| Crystal | Space group | Theory | Mean longitudinal polar phonon [meV] |
|---|---|---|---|
| As1 B6 | No. 166 | r2SCAN | 48 |
| N2 O3 Ti3 | No. 63 | r2SCAN | 90 |
| Al1 O6 Pt1 Ta1 | No. 102 | r2SCAN | 75 |
| O1 Sb2 Sr2 Zn2 | No. 194 | r2SCAN | 28 |
| Na2 O10 Te2 U1 | No. 12 | r2SCAN | 60 |
| Bi1 Ga1 O3 | No. 8 | r2SCAN | 54 |
| Mo1 N2 | No. 187 | r2SCAN | 93 |
| YBiO3 | R3c | r2SCAN | 59 |
| O4 W1 Zn2 | No. 15 | r2SCAN+U | 47 |
| Th3P4-type Hf3N4 | - | r2SCAN | 75 |
| Ba3MoN4 | Pbca | r2SCAN | 39 |
| alpha-NaCoO2 | - | r2SCAN+U | 70 |
| Bi1 O6 Sb1 Zr1 | No. 163 | r2SCAN | 57 |
| Cl3 La3 O6 W1 | No. 176 | r2SCAN | 51 |
| vacancy-ordered double perovskite Cs2PtBr6 | No. 225 | r2SCAN+rVV10 and r2SCAN | 11 |
| Ag1 Ga1 Ge1 Se4 | No. 82 | r2SCAN+rVV10 and r2SCAN | 24 |
| Cs1 Cu3 S2 | No. 164 | r2SCAN+rVV10 and r2SCAN | 14 |
| As1 I1 Li6 S5 | No. 9 | r2SCAN | 39 |
| La3InS6 | P21212 | r2SCAN | 33 |
| Ca3 O1 Si1 | No. 74 | r2SCAN | 36 |
| Ba1 O4 Sn3 | No. 190 | r2SCAN | 46 |
| Ba1 O6 Se2 Zn1 | No. 14 | r2SCAN | 36 |
| Bi2 Pd4 Sb2 Zr3 | No. 121 | r2SCAN | 24 |
| In1 Sb1 Se3 | No. 36 | r2SCAN+rVV10 and r2SCAN | 21 |